Simulation summary

With r2SCANh, we obtain for PbCu16Hg7Ge8S32 (Cm) a unit cell volume of 2566 Å³ and a number of atoms in the cell of 128.